## wurtzite gallium(III) nitride in P6$_{3}$mc, #186, -1% biaxial strain in the (0001) plane
GGA-PBEsol results
remark: doubtful
mean in-plane stress, positive in tension: -4.303 GPa

## graphite (carbon) in P6$_{3}$/mmc, #194, -1.2% biaxial strain in the (0001) plane
rev-vdW-DF2 results
mean in-plane stress, positive in tension: -15.91 GPa

## AlGaP$_{2}$ in P-4m2, #115, +3.6% biaxial strain in the (110) plane
GGA-PBEsol results
remark: doubtful
mean in-plane stress, positive in tension: 4.125 GPa